Calculated properties

BaY₂Te₄ [Pnma, orthorhombic], Y-site Zr, site 4c at 0.08 0.25 0.9, in the growth that favours it most by r2SCAN+rVV10 with HSE06 band edges (remark: further charges may be stable) -> formation energy with Fermi level in mid gap 0.04 eV
Zr₃C₂N [P3̄m1, trigonal], interstitial O by DFT (r2SCAN) -> binding energy of one added O atom 0.68 eV, volume that one added O atom takes up 11.0 Å³, change of the cell's net moment with one O atom added 0.00 μB
Y3Cu4Si2 [C2/m], (001) surface, 23.0 Å film by DFT (PBEsol) (remark: doubtful: the cells may differ in a second way, such as a distortion that only some of them made, so their differences needn't come from the stated change) -> surface energy 1.19 J/m²
R32 Ni3Se2(10-11) on R-3m Sb2Te2Se(0001) by r2SCAN+rVV10 (remark: this method failed a lab check: work of separation) -> work of separation 0.41 J/m²
Zr₃Pb [P6₃/mmc, hexagonal] by DFT (PBEsol) -> energy of formation -0.22 eV per atom
Ca₂ZnIn₃ [Cm, monoclinic] by DFT (r2SCAN) -> resistivity times mean free path along worst axis 27.1 ×10⁻¹⁶ Ω m²
Ag₂AlS₃ [Imm2, orthorhombic] by DFT (r2SCAN) -> unscreened plasma energy of free electrons 1.73 eV, least unscreened plasma energy over polarisations 1.23 eV, lowest plasmon 2.02 eV, width of clear window above plasmon 0.00 eV, sunlight absorbed by an opaque piece 72 %, daylight through a 10 nm film 94 %
(001) SrZn surface [Pnma, orthorhombic], 12.4 Å film by optB88-vdW (remark: doubtful: it includes the strain energy of another functional's geometry) -> surface energy 0.60 J/m²
TiSn2S4Se2 [P-3m1] by HSE06+D3(BJ) -> computed band gap 1.16 eV
Zr3GeO8 [I-42m], (112) surface by r2SCAN+rVV10 -> surface energy 1.75 J/m²
GaN₃ [P4̄3m, cubic] by DFT (r2SCAN) -> computed Kane energy of the transition across the least direct gap 1.68 eV
Ba₄Nb₃O₁₀ [I4/mmm, tetragonal] by DFT (r2SCAN) -> resistivity rise at 300 K 0.48 % per K, resistivity at 77 K 1.4 μΩ cm, resistivity of 8nm wire along best of three axes at 300 K 23 μΩ cm, current weighted mean free path at 300 K 11 nm, Drude lifetime at 300 K 20 fs, electronic thermal conductivity by Wiedemann Franz at 300 K 36 W/(m K)
(213̄0) Ti₂Ni₃Be surface [P6₃/mmc, hexagonal] by DFT (r2SCAN) -> work function 4.11 eV
HTeSe₂ [C2/m, monoclinic] by r2SCAN+rVV10 -> computed band gap with spin-orbit coupling 0.00 eV
TiPtCuIn [F4̄3m, cubic] by DFT (r2SCAN) -> permittivity at 633 nm (ε1) 4.3, permittivity at 633 nm (ε2) 16
Au₂AgNiIn₂ [C2, monoclinic], +3% biaxial strain in the (010) plane by PET-OMat-S (machine-learned potential) (remark: without LO-TO splitting) -> top optical phonon 192 cm⁻¹
WPt [P4/nmm] by MS-PBEl -> density of states within about 0.2 eV of the Fermi level 0.532 states/eV per atom, mean Fermi velocity 5.511 10⁵ m/s
Sc₂GaSb [Cmcm, orthorhombic] by DFT (r2SCAN) (remark: doubtful: the k-mesh, or the interpolation on it, may be too coarse) -> shortest distance from Sc to its first shell of neighbours 2.840 Å
Fe6Pd5Au [Immm] by DFT (r2SCAN) -> magnetisation 1.44 T, spin polarisation at Fermi level -59 %
CaPtGa [P6̄2m, hexagonal] by DFT (r2SCAN) -> states at Fermi level with spin-orbit coupling 0.46 per eV per atom
La₃Au₃Sb₄ [I4̄3d, cubic], at 600 K by r2SCAN+rVV10 -> lattice thermal conductivity 0.86 W/(m K), isotopically pure lattice thermal conductivity 0.91 W/(m K), lattice thermal conductivity in 100 nm grains 0.67 W/(m K), lattice thermal diffusivity 0.55 mm²/s, isochoric heat capacity 1.57 MJ/(m³ K), heat capacity weighted anharmonic linewidth percent of frequency 3.2
MgHfPd2 [Fm-3m], +3% biaxial strain in the (111) plane, other dimensions held by hybrid DFT (HSE06) -> density of states within about 0.2 eV of the Fermi level 0.473 states/eV per atom, mean Fermi velocity 7.486 10⁵ m/s, energy relative to the unstrained cell 26.10 meV/atom, mean in-plane stress, positive in tension 7.589 GPa
Ag3Zn7Ga [P3m1] by DFT (r2SCAN) -> permittivity at 633 nm (ε1) -28, permittivity at 633 nm (ε2) 24
Pd2InGa [P63/mmc] by DFT (r2SCAN) (remark: metallic, and in good metals electrons carry most of the heat) -> bulk over shear modulus 2.82, longitudinal sound speed 4.43 km/s, transverse sound speed 2.17 km/s, mean sound speed 2.44 km/s, Debye temperature 282 K, minimum lattice thermal conductivity 0.73 W/(m K)